r²SCAN+U gives Ca2VO3 (space group C2/m, No. 12) (temperature: 300) a Γ_4ph/Γ_total of heat-carrying phonons at 300 K (r2SCAN+U, BTE) of 4.7 % and a MFP above which phonons contribute half of κ_L at 300 K from the Boltzmann transport equation with r²SCAN+U of 85.5 nm. r²SCAN+U predicts that BaCu30O16 (space group C222, No. 21) (temperature: 300) has a Γ_4ph/Γ_total of heat-carrying phonons at 300 K (r2SCAN+U, BTE) of 18.5 % and a MFP above which phonons contribute half of κ_L at 300 K from the Boltzmann transport equation with r²SCAN+U of 2.6 nm.